Simulation summary

We ran r2SCAN+rVV10 on a (100)-oriented CuInTe₂ surface in P4₁2₁2, no. 92 and found that its surface ionization energy is 4.90 eV.
We ran HSE06@PBE on a (112̄0)-oriented CsO₃Cl surface in R3m, no. 160 (9.5 Å film) and found that its surface ionization energy is 7.39 eV.
When a (0001)-oriented ordered Ga₀.₂₅Al₁.₇₅O₃ surface in R3̄, no. 148 (GaAl₃-terminated, with 12 O beneath, from the bulk band edges) is calculated with r2SCAN meta-GGA, the surface ionization energy is 6.78 eV.
We ran r2SCAN+rVV10 on the (010) surface of Ba2MgBiSb in Cmc21 (ending in Ba over Bi, from the bulk band edges) and found that its surface ionization energy is 3.17 eV.
When a sheet of MoReS4 in Pm (1 layer) is calculated with r2SCAN+D3(BJ)-ATM, the surface ionization energy is 4.90 eV.
When a (121)-oriented LuAlO₃ surface in Pnma, no. 62 is calculated with r2SCAN meta-GGA, the surface ionization energy is 6.62 eV.
We ran r2SCAN meta-GGA on a (101)-oriented HgBeS₂ surface in I4̄2d, no. 122 (terminated by half a plane of S, with Hg beneath, from the bulk band edges) and found that its surface ionization energy is 6.59 eV.
We ran HSE06 hybrid DFT on a (001)-oriented La₃CuO₆ surface in P2/m, no. 10 (terminated by half a plane of LaO₂, with La beneath, from the bulk band edges) and found that its surface ionization energy is 6.07 eV.